DFT results

Formula & Symmetry & Theory & Result \\
\hline
Nb$_{6}$PtAg & Pm-3 & PET-OMAD-S (machine-learned potential) & unit cell volume (8 atoms) 136.9 Å³ \\
Tc$_{2}$N & P6$_{3}$/mmc & r²SCAN & unit cell volume (Z = 2) 66.78 Å³; volume per atom 11.13 Å³ \\
AgLaCoAl$_{2}$ & P4/mmm & GGA-PBEsol & unit cell volume (Z = 1) 98.88 Å³; volume per atom 19.78 Å³ \\
LiCaBO$_{3}$ & P-1 & GGA-PBEsol & unit cell volume 132.4 Å³; number of formula units Z 2; volume per atom 11.04 Å³ \\
Li$_{3}$Zn$_{2}$SbO$_{6}$ & C2/m & AM05 & unit cell volume (24 atoms) 236.0 Å³ \\
Na$_{2}$ThP$_{2}$ & P6$_{3}$/mmc & r²SCAN & unit cell volume 245.1 Å³; number of atoms in the cell 10 \\
chalcopyrite CdSiAs$_{2}$ & - & GGA-PBEsol & unit cell volume 380.7 Å³; number of atoms in the cell 16; volume per atom 23.79 Å³ \\
ordered Pd$_{4}$Sn$_{0.5}$Ge$_{0.5}$ & C2/m & BEEF-vdW & unit cell volume 351.8 Å³; number of atoms in the cell 20 \\
Ti$_{2}$ZnAl$_{2}$Ga & P2/m & GGA-PBEsol & unit cell volume 91.03 Å³; number of atoms in the cell 6 \\
Mo$_{2}$Co$_{3}$Si$_{4}$ & Imm2 & MACE-MPA-0 (machine-learned potential) & unit cell volume 252.0 Å³; number of atoms in the cell 18 \\
La2ZrPt3Si4 & P-4m2 & r²SCAN & unit cell volume 193.0 Å³; number of atoms in the cell 10; volume per atom 19.30 Å³ \\
Ba2H3Br & P-3m1 & r²SCAN & unit cell volume 131.1 Å³; number of atoms in the cell 6; volume per atom 21.86 Å³ \\
LiGaI4 & I-4 & PET-OMat-S (machine-learned potential) & unit cell volume (12 atoms) 537.8 Å³; volume per atom 44.81 Å³ \\
InAlN2 & P3m1 & GGA-PBE & unit cell volume 53.03 Å³; number of formula units Z 1 \\
KVWBr$_{6}$ & P312 & r2SCAN+U & unit cell volume 294.8 Å³; number of formula units Z 1; volume per atom 32.75 Å³ \\
InLuGe$_{2}$O$_{7}$ & C2/m & BEEF-vdW & unit cell volume 608.9 Å³; number of formula units Z 4 \\
V$_{5}$Te$_{4}$ & C2/m & r²SCAN & unit cell volume 404.1 Å³; number of formula units Z 2 \\
SnGeO$_{2}$ & Pc & LDA & unit cell volume 128.3 Å³; number of formula units Z 2 \\
Y$_{3}$Rh$_{2}$ZnAu$_{2}$ & Ama2 & PET-OMAD-S (machine-learned potential) & unit cell volume (32 atoms) 637.8 Å³; volume per atom 19.93 Å³ \\
SnSe & P6$_{3}$/mmc & rev-vdW-DF2 & unit cell volume (Z = 2) 110.7 Å³ \\
Pb2TeBr2 & R-3m & SCAN+rVV10 & unit cell volume (hexagonal axes, 15 atoms) 519.2 Å³; volume per atom 34.62 Å³ \\
Sr$_{2}$Au$_{3}$Ge & R-3m & PET-OMat-S (machine-learned potential) & unit cell volume (hexagonal axes, 18 atoms) 423.0 Å³ \\
KLiZnTe$_{2}$ & P3m1 & vdW-DF3-opt2 & unit cell volume (Z = 1) 143.9 Å³ \\
TaRu$_{2}$ & Pnma & r²SCAN & unit cell volume (Z = 4) 180.2 Å³ \\
ScSbSe$_{3}$ & Cm & r2SCAN+D3(BJ)-ATM & unit cell volume (10 atoms) 255.5 Å³ \\
NbCr$_{6}$Ge$_{6}$ & P6/mmm & r²SCAN & unit cell volume (Z = 1) 176.0 Å³ \\
tetradymite Bi$_{2}$Te$_{2}$S & - & SevenNet-l3i5+D3(BJ) (machine-learned potential) & unit cell volume (hexagonal axes, 15 atoms) 455.4 Å³ \\
xenotime-type GdAsO$_{4}$ & - & HSE & unit cell volume 326.3 Å³; number of atoms in the cell 24 \\
CuF$_{2}$ & Pa-3 & PET-OMat-S (machine-learned potential) & unit cell volume 128.1 Å³; number of atoms in the cell 12; volume per atom 10.68 Å³ \\
Cd$_{5}$ZnSeS$_{3}$Te$_{2}$ & Cm & CAM-B3LYP & unit cell volume (Z = 2) 677.6 Å³ \\
PbSnO2 & P4/nmm & rev-vdW-DF2 & unit cell volume 154.5 Å³; number of formula units Z 2 \\
CdZn2O3 & Cm & GGA-PBEsol & unit cell volume (24 atoms) 317.1 Å³; volume per atom 13.21 Å³ \\